| Crystal | Symmetry | System | Functional | Remark | Result |
|---|---|---|---|---|---|
| Fe8Pt | I4/mmm | (100) surface, 17.1 Å film | PBEsol | - | E_surf 2.79 J/m2 |
| NaCaVO4 | Cmcm | 300 K | r2SCAN | - | lattice thermal conductivity 2.8 W/mK; isotope-pure lattice thermal conductivity (LTC) 2.9 W/mK; lattice thermal conductivity at a crystallite size of 100 nm 2.5 W/mK; lattice component of thermal diffusivity 1.2 mm²/s; constant-volume heat capacity 2.31 MJ/(m³ K); heat-capacity-weighted anharmonic phonon linewidth as a percentage of frequency 5.3 |
| TlAlS2 | C2/c | - | r2SCAN+rVV10 | - | average second-order on-site IFC of Tl atoms 23 N/m; average second-order on-site IFC of Al atoms 209 N/m; average second-order on-site IFC of S atoms 134 N/m |
| Hg3Se2Cl2 | I213 | point defect Se_Hg | r2SCAN+rVV10 with HSE06 band edges | further charges may be stable | ZPL position for electron capture by a center of charge +1 1.63 eV; relaxation energy for electron capture in charge state +1 0.76 eV; average phonon energy for electron capture in charge state +1 14 meV; classical NMP barrier (e⁻ capture, initial charge state +1) 0.25 eV; PL peak position for radiative electron capture by the +1 charge state 0.88 eV; luminescence band width at 300 K for capture of an electron by the defect with charge +1 0.47 eV |